I41md NbAs(101) on P3121 BaZnO2(10-10) | r2SCAN+rVV10 (remark: this method failed a lab check: work of separation) | work of separation 2.08 J/m2
Fm-3m ZrB12(110) on Pnma GdGaO3(100) | r2SCAN+rVV10 (remark: this method failed a lab check: work of separation) | work of separation 2.49 J/m2
Fm-3m Co2FeSi(110) on I4/mmm Pt2Si(112) | r2SCAN+rVV10 | work of separation 3.96 J/m2 | shortest film–substrate distance 2.40 Å | Φ(film) − Φ(substrate) -0.38 eV
I4/mcm CoSn2(110) on P-4m2 HgCdTe2(001) [zincblende (100)] | r2SCAN+rVV10 (remark: this method failed a lab check: work of separation) | work of separation 0.70 J/m2
cubic GaSb (111)A/trigonal BaMg2Bi2 (0001), fit 2 | r2SCAN+rVV10 | work of separation 0.843 J/m2 | shortest film–substrate distance 2.92 Å | interfacial dipole 0.527 eV
orthorhombic Cu3Sn (100)/orthorhombic ScAlO3 (001) | r2SCAN+rVV10 (remark: this method failed a lab check: work of separation) | work of separation 0.93 J/m2
tetragonal Pt3Ge (101)/cubic BaSnO3 (100) | r2SCAN+rVV10 (remark: this method failed a lab check: work of separation) | work of separation 1.75 J/m2
Pt (001)/Zr-terminated CaZrO3 (010) interface | r2SCAN+rVV10 (remark: this method failed a lab check: a work of adhesion's change between two substrates) | work of separation 1.88 J/m2 | Wad (capped at 2γ_metal) 1.88 J/m2 | contact angle 104 degrees